Simulation summary

r²SCAN gives LaSnGe2 (P4/mmm, no. 123) a plasma frequency ω_p of 6.97 eV, a square root of the mean-square Fermi velocity of 8.98 ×10⁵ m/s, a product of electrical resistivity ρ and carrier mean free path λ of 9.85 ×10⁻¹⁶ Ω m², a smallest intraband plasma frequency of 6.44 eV, a maximum plasma frequency of 7.22 eV and a best-axis ρλ of 9.25 ×10⁻¹⁶ Ω m².
r²SCAN predicts that FeNi2Pd5 (Pbam, no. 55) has a plasma frequency ω_p of 4.83 eV, a square root of the mean-square Fermi velocity of 4.49 ×10⁵ m/s, a product of electrical resistivity ρ and carrier mean free path λ of 13.0 ×10⁻¹⁶ Ω m², a smallest intraband plasma frequency of 4.40 eV, a maximum plasma frequency of 5.37 eV and a best-axis ρλ of 9.55 ×10⁻¹⁶ Ω m².